First-principles data

Crystal; Space group; Method; Result
rock-salt SrO; No. 225; DFT-r2SCAN; "unit cell volume (8 atoms) 137.4 Å³; volume per atom 17.17 Å³"
Hf2FeN; R-3m; DFT-r2SCAN; "unit cell volume (hexagonal axes) 173.4 Å³; number of formula units Z 3"
Zn₃BN₃; No. 123; DFT-r2SCAN; "unit cell volume (Z = 1) 72.94 Å³; volume per atom 10.42 Å³"
Zn₄AgSc; No. 216; DFT-r2SCAN; "unit cell volume (24 atoms) 380.2 Å³; volume per atom 15.84 Å³"
chalcopyrite GaCuS₂; -; MACE-MPA-0 (machine-learned potential); "unit cell volume (16 atoms) 307.3 Å³; volume per atom 19.20 Å³"
SnCd₂SiAs₄; No. 82; HISS; "unit cell volume 410.5 Å³; number of formula units Z 2"
GaAl₃Bi₄O₁₂; No. 2; DFT (LDA); "unit cell volume 214.9 Å³; number of atoms in the cell 20"
AlMo₃C₂ MAX phase; -; PET-OMAD-S (machine-learned potential); unit cell volume (Z = 2) 145.2 Å³